DFT results

ZnPt$_5$P [P4/mmm, no. 123], (100)-oriented surface, Pt$_2$Zn termination above Pt$_3$P; DFT (r2SCAN); work function 4.89 eV
Co$_6$Fe$_5$Si [Immm, no. 71]; r2SCAN+DMFT at 600 K with a fixed double counting; change in resistivity ρ on lowering the assumed scattering rate from Γ to Γ/10 6 %; DMFT power factor in the paramagnetic state at 600 K 1.8 μW/(cm K²); κ$_e$(600 K) from paramagnetic DMFT 12.2 W/m-K